{"formula": "orthorhombic AlCLi", "sg": "Pnma, no. 62", "case": "compare: mixture", "xc": "PBEsol against the same mixture", "energy in PBEsol above the mixture of its competing phases [meV per atom]": -27}
{"formula": "monoclinic Ge2O6Si", "sg": "C2, no. 5", "case": "compare: mixture", "xc": "PBEsol against the same mixture", "energy in PBEsol above the mixture of its competing phases [meV per atom]": 67}
{"formula": "Si8BAs", "sg": "P1", "case": "compare: mixture", "xc": "PBEsol against the same mixture", "energy in PBEsol above the mixture of its competing phases [meV per atom]": 29}
{"formula": "Hg2TiI6", "sg": "P-1", "case": "compare: mixture", "xc": "PBEsol against the same mixture", "energy in PBEsol above the mixture of its competing phases [meV per atom]": 47}
{"formula": "cubic Cu2O4Zn", "sg": "Fd-3m, no. 227", "case": "compare: mixture", "xc": "PBEsol against the same mixture", "energy in PBEsol above the mixture of its competing phases [meV per atom]": 75}
{"formula": "tetragonal FeNi2P2", "sg": "P-4m2, no. 115", "case": "compare: mixture", "xc": "PBEsol against the same mixture", "energy in PBEsol above the mixture of its competing phases [meV per atom]": 98}
{"formula": "orthorhombic Ge6La2Pt", "sg": "Amm2, no. 38", "case": "compare: mixture", "xc": "PBEsol against the same mixture", "energy in PBEsol above the mixture of its competing phases [meV per atom]": 59}
{"formula": "orthorhombic Cu2S4SnTl2", "sg": "Ibam, no. 72", "case": "compare: mixture", "xc": "PBEsol against the same mixture", "energy in PBEsol above the mixture of its competing phases [meV per atom]": 38}